Li<sub>2</sub>BeSiSe<sub>4</sub> (I-4)
functional: r²SCAN with spin–orbit coupling
Δ<sub>SO</sub>: 0.40 eV
valence-band spin-splitting energy: 6 meV
valence-band spin-splitting coefficient α: 0.19 eV Å
spin splitting of the conduction band: 0.00 meV

Fr<sub>4</sub>H<sub>3</sub>F (Pm-3m)
functional: r²SCAN with spin–orbit coupling
Δ<sub>SO</sub>: 0.00 eV
valence-band spin-splitting energy: 0.00 meV
valence-band spin-splitting coefficient α: 0.00 eV Å
spin splitting of the conduction band: 0.00 meV
spin-splitting parameter α of the conduction band: 0.00 eV Å

Au3TaSe4 (P-43m)
functional: r²SCAN with spin–orbit coupling
Δ<sub>SO</sub>: 0.057 eV
valence-band spin-splitting energy: 0.00 meV
spin splitting of the conduction band: 0.00 meV

TiTcPtAl (F-43m)
functional: r²SCAN with spin–orbit coupling
Δ<sub>SO</sub>: 0.16 eV
valence-band spin-splitting energy: 46 meV
spin splitting of the conduction band: 0.00 meV

ZnIn<sub>3</sub>AsTe<sub>4</sub> (P1)
functional: r²SCAN with spin–orbit coupling
Δ<sub>SO</sub>: 0.73 eV
valence-band spin-splitting energy: 0.00 meV
valence-band spin-splitting coefficient α: 0.10 eV Å
spin splitting of the conduction band: 0.00 meV
spin-splitting parameter α of the conduction band: 0.22 eV Å

MgCdSe<sub>2</sub> (R3m)
functional: r²SCAN with spin–orbit coupling
Δ<sub>SO</sub>: 0.34 eV
valence-band spin-splitting energy: 0.00 meV
spin splitting of the conduction band: 0.00 meV
spin-splitting parameter α of the conduction band: 0.06 eV Å

β-NaFeO2-type LiInS<sub>2</sub>
functional: r²SCAN with spin–orbit coupling
Δ<sub>SO</sub>: 0.077 eV
valence-band spin-splitting energy: 0.00 meV
valence-band spin-splitting coefficient α: 0.09 eV Å
spin splitting of the conduction band: 0.00 meV

Ca2MgAsP (Cmc21)
functional: r²SCAN with spin–orbit coupling
Δ<sub>SO</sub>: 0.15 eV
valence-band spin-splitting energy: 41 meV
valence-band spin-splitting coefficient α: 0.60 eV Å
spin splitting of the conduction band: 0.00 meV

Ca<sub>2</sub>CeHfAs<sub>4</sub> (P2/m)
functional: r²SCAN with spin–orbit coupling
Δ<sub>SO</sub>: 0.11 eV
valence-band spin-splitting energy: 0.00 meV
valence-band spin-splitting coefficient α: 0.00 eV Å
spin splitting of the conduction band: 0.00 meV
spin-splitting parameter α of the conduction band: 0.00 eV Å

CuInHfSe<sub>4</sub> (Imma)
functional: r²SCAN with spin–orbit coupling
Δ<sub>SO</sub>: 0.22 eV
valence-band spin-splitting energy: 0.00 meV
valence-band spin-splitting coefficient α: 0.00 eV Å
spin splitting of the conduction band: 0.00 meV
spin-splitting parameter α of the conduction band: 0.00 eV Å